{"formula": "Pb2SbTaO6", "sg": "Pmm2", "xc": "rev-vdW-DF2", "volume of the conventional unit cell (Z = 1) [Å³]": 162.7, "volume per atom [Å³]": 16.27}
{"formula": "La₃ThON₃", "sg": "Pm3̄m", "xc": "r2SCAN", "volume of the unit cell [Å³]": 142.2, "number of atoms in the cell": 8}